Within SevenNet-l3i5 (machine-learned potential), ordered Cd0.125Mg0.875S0.75Se0.25 in P3m1 (remark: without LO-TO splitting) is found to have a highest optical phonon frequency at Γ of 375 cm^-1.
ordered Cd0.5Zn0.5Pd in Fm-3m was studied in LDA (remark: without LO-TO splitting), where its highest optical phonon frequency at Γ equals 203 cm^-1.